Simulation summary

compound & symmetry & method & result \\
\hline
2H-LiNbSe$_2$ & - & r²SCAN+rVV10 & cell volume V (Z = 2) 143.8 Å³ \\
zinc-blende cadmium selenide & F$\bar{4}$3m, no. 216 & GGA-PBE & cell volume V (8 atoms) 236.5 Å³ \\
sulvanite-type copper tantalum selenide & P$\bar{4}$3m, no. 215 & r²SCAN & cell volume V 182.3 Å³; number of atoms in the cell 8 \\
GeBiTe$_3$ & R$\bar{3}$, no. 148 & r²SCAN+D3(BJ) & cell volume V (hexagonal axes) 1014 Å³; number of formula units Z 6 \\
CaLaRh2 & Fm-3m & mBEEF & cell volume V 339.6 Å³; number of atoms in the cell 16; volume per atom 21.22 Å³ \\
SrScRuO$_6$ (strontium scandium ruthenium oxide) & P312, no. 149 & r²SCAN & cell volume V (9 atoms) 127.4 Å³ \\
Zr$_3$Ti$_2$NbN$_6$ (zirconium titanium niobium nitride) & P3m1, no. 156 & r²SCAN & cell volume V (Z = 1) 131.7 Å³ \\
nickel carbonate & R$\bar{3}$c, no. 167 & r²SCAN+rVV10 & cell volume V (hexagonal axes) 264.3 Å³; number of formula units Z 6 \\
CaWSe$_4$ (calcium tungsten selenide) & I4$_1$/a, no. 88 & optB88-vdW & cell volume V 675.2 Å³; number of atoms in the cell 24 \\
PdSe$_2$I$_6$ & P$\bar{1}$, no. 2 & optB86b-vdW & cell volume V 318.5 Å³; number of formula units Z 1; volume per atom 35.39 Å³ \\
TiNb2B2 & P4/mbm & MACE-MPA-0 (machine-learned potential) & cell volume V 123.0 Å³; number of formula units Z 2; volume per atom 12.30 Å³ \\
Cs2CrAs2 & Amm2 & r²SCAN+rVV10 & cell volume V 679.2 Å³; number of atoms in the cell 20; volume per atom 33.96 Å³ \\